Computed values

We ran OFR2 on Sc<sub>3</sub>InO (Pm-3m) (ε_[111] = +1.5%, uniaxial) and found that its V/N is 17.3 A^3/atom. When Hf4CuZn3 (P4/mmm) is calculated with r²SCAN, the V/N is 17.4 A^3/atom. When NiGaBO<sub>4</sub> (Cmcm) is calculated with r2SCAN+U, the V/N is 8.9 A^3/atom. When Ba<sub>5</sub>AuZn<sub>4</sub> (P4/mmm) is calculated with r²SCAN, the V/N is 33.4 A^3/atom.